BaIrO2 (Cmcm, orthorhombic), (221) facet by r2SCAN meta-GGA -> surface energy 0.85 J/m²
K3Ba2US6 (C2/m, monoclinic), absolute temperature 300 K by r2SCAN+rVV10 -> lattice thermal conductivity 1.7 W/(m K), isotopically pure lattice thermal conductivity 1.7 W/(m K), lattice thermal conductivity in 100 nm grains 1.2 W/(m K), lattice thermal diffusivity 1.3 mm²/s, isochoric heat capacity 1.31 MJ/(m³ K), heat capacity weighted anharmonic linewidth percent of frequency 3.0
Ti4Pt4In2BiSb (I-4, tetragonal), +4.5% axial strain along [110] at fixed cross-section by r2SCAN meta-GGA (remark: doubtful) -> static permittivity 28.3
Li4BiNiO6 (C2, monoclinic) by HSE06 hybrid DFT -> sizes of the largest moments within atomic spheres (Ni) 0.88 μB